When Cu2InGaS4 [I-4] (at 300 K) is calculated with DFT-r2SCAN, the cubic anharmonic force as a percentage of the harmonic force at classical thermal displacements is 21, the four-phonon percentage of the total scattering rate of heat-carrying phonons is 15 and the coherence contribution to lattice thermal conductivity in percent is 2.
When CaAlO(BO$_3$) [#37] (at 300 kelvin) is calculated with DFT-r2SCAN, the cubic anharmonic force as a percentage of the harmonic force at classical thermal displacements is 14, the four-phonon percentage of the total scattering rate of heat-carrying phonons is 13 and the coherence contribution to lattice thermal conductivity in percent is 13.
When Sn7GeO16 [Immm] (at 300 K) is calculated with DFT-r2SCAN, the cubic anharmonic force as a percentage of the harmonic force at classical thermal displacements is 13 and the four-phonon percentage of the total scattering rate of heat-carrying phonons is 4.
When RhPS [#198] (at 600 kelvin) is calculated with DFT-r2SCAN, the cubic anharmonic force as a percentage of the harmonic force at classical thermal displacements is 14, the four-phonon percentage of the total scattering rate of heat-carrying phonons is 4 and the coherence contribution to lattice thermal conductivity in percent is 1.
We ran r2SCAN+rVV10 on PtSnS4 [C2/m] (at 300 K) and found that its cubic anharmonic force as a percentage of the harmonic force at classical thermal displacements is 14, its four-phonon percentage of the total scattering rate of heat-carrying phonons is 5 and its coherence contribution to lattice thermal conductivity in percent is 0.00.
When alpha-beryllium diiodide (at 600 kelvin) is calculated with r2SCAN+rVV10, the cubic anharmonic force as a percentage of the harmonic force at classical thermal displacements is 30, the four-phonon percentage of the total scattering rate of heat-carrying phonons is 32 and the coherence contribution to lattice thermal conductivity in percent is 16.
We ran r2SCAN+rVV10 on YVSe4 [P-1] (at 600 K) and found that its cubic anharmonic force as a percentage of the harmonic force at classical thermal displacements is 25, its four-phonon percentage of the total scattering rate of heat-carrying phonons is 14 and its coherence contribution to lattice thermal conductivity in percent is 16.
We ran r2SCAN+U on SrFe$_2$O$_4$ [#11] (at 600 kelvin) and found that its cubic anharmonic force as a percentage of the harmonic force at classical thermal displacements is 21, its four-phonon percentage of the total scattering rate of heat-carrying phonons is 9 and its coherence contribution to lattice thermal conductivity in percent is 16.
When NaSmGeO$_4$ [#62] (at 300 kelvin) is calculated with DFT-r2SCAN, the cubic anharmonic force as a percentage of the harmonic force at classical thermal displacements is 16, the four-phonon percentage of the total scattering rate of heat-carrying phonons is 5 and the coherence contribution to lattice thermal conductivity in percent is 8.
We ran r2SCAN+U on VO2 [Pbca] (at 600 K) (remark: These force constants put the top of the spectrum at 813 cm⁻¹, where frozen waves give 856, so the fit is doubtful) and found that its cubic anharmonic force as a percentage of the harmonic force at classical thermal displacements is 20, its four-phonon percentage of the total scattering rate of heat-carrying phonons is 6 and its coherence contribution to lattice thermal conductivity in percent is 15.
We ran r2SCAN+rVV10 on AlGeSe [#166] (at 300 kelvin) and found that its cubic anharmonic force as a percentage of the harmonic force at classical thermal displacements is 16, its four-phonon percentage of the total scattering rate of heat-carrying phonons is 8 and its coherence contribution to lattice thermal conductivity in percent is 0.00.
We ran DFT-r2SCAN on K2YF5 [Pnma] (at 300 K) and found that its cubic anharmonic force as a percentage of the harmonic force at classical thermal displacements is 22, its four-phonon percentage of the total scattering rate of heat-carrying phonons is 13 and its coherence contribution to lattice thermal conductivity in percent is 32.
When Sr$_2$Hf$_3$O$_8$ [#12] (at 300 kelvin) is calculated with DFT-r2SCAN, the cubic anharmonic force as a percentage of the harmonic force at classical thermal displacements is 15, the four-phonon percentage of the total scattering rate of heat-carrying phonons is 4 and the coherence contribution to lattice thermal conductivity in percent is 4.
When P$_2$Te$_2$O$_9$ [#9] (at 600 kelvin) is calculated with DFT-r2SCAN, the cubic anharmonic force as a percentage of the harmonic force at classical thermal displacements is 18, the four-phonon percentage of the total scattering rate of heat-carrying phonons is 34 and the coherence contribution to lattice thermal conductivity in percent is 41.
We ran r2SCAN+rVV10 on Sr2ZnBiSb [Cmc21] (at 300 K) and found that its cubic anharmonic force as a percentage of the harmonic force at classical thermal displacements is 20, its four-phonon percentage of the total scattering rate of heat-carrying phonons is 10 and its coherence contribution to lattice thermal conductivity in percent is 13.
When CdAl$_4$P$_4$Se [#160] (at 600 kelvin) is calculated with DFT-r2SCAN, the cubic anharmonic force as a percentage of the harmonic force at classical thermal displacements is 23, the four-phonon percentage of the total scattering rate of heat-carrying phonons is 24 and the coherence contribution to lattice thermal conductivity in percent is 3.
We ran DFT-r2SCAN on Cu$_2$Mg(PO$_4$)$_2$ [#1] (at 300 kelvin) and found that its cubic anharmonic force as a percentage of the harmonic force at classical thermal displacements is 14, its four-phonon percentage of the total scattering rate of heat-carrying phonons is 11 and its coherence contribution to lattice thermal conductivity in percent is 5.
When CaMg$_2$MnS$_4$ [#139] (at 300 kelvin) is calculated with DFT-r2SCAN, the cubic anharmonic force as a percentage of the harmonic force at classical thermal displacements is 19, the four-phonon percentage of the total scattering rate of heat-carrying phonons is 25 and the coherence contribution to lattice thermal conductivity in percent is 15.
We ran r2SCAN+U on Ba2Mn2O5 [Pbam] (at 300 K) and found that its cubic anharmonic force as a percentage of the harmonic force at classical thermal displacements is 16, its four-phonon percentage of the total scattering rate of heat-carrying phonons is 4 and its coherence contribution to lattice thermal conductivity in percent is 5.
When SnVS$_3$ [#62] (at 300 kelvin) is calculated with r2SCAN+rVV10, the cubic anharmonic force as a percentage of the harmonic force at classical thermal displacements is 21, the four-phonon percentage of the total scattering rate of heat-carrying phonons is 16 and the coherence contribution to lattice thermal conductivity in percent is 14.
We ran DFT-r2SCAN on Mg$_2$Al$_3$TiS$_8$ [#166] (at 600 kelvin) and found that its cubic anharmonic force as a percentage of the harmonic force at classical thermal displacements is 25, its four-phonon percentage of the total scattering rate of heat-carrying phonons is 8 and its coherence contribution to lattice thermal conductivity in percent is 16.
We ran DFT-r2SCAN on YScW2N6 [C2/c] (at 300 K) and found that its cubic anharmonic force as a percentage of the harmonic force at classical thermal displacements is 13, its four-phonon percentage of the total scattering rate of heat-carrying phonons is 4 and its coherence contribution to lattice thermal conductivity in percent is 4.
We ran DFT-r2SCAN on Cu$_2$ZnO$_4$ [#227] (at 600 kelvin) and found that its cubic anharmonic force as a percentage of the harmonic force at classical thermal displacements is 25, its four-phonon percentage of the total scattering rate of heat-carrying phonons is 10 and its coherence contribution to lattice thermal conductivity in percent is 3.
We ran DFT-r2SCAN on ZnRuO$_4$ [#13] (at 300 kelvin) and found that its cubic anharmonic force as a percentage of the harmonic force at classical thermal displacements is 16, its four-phonon percentage of the total scattering rate of heat-carrying phonons is 6 and its coherence contribution to lattice thermal conductivity in percent is 7.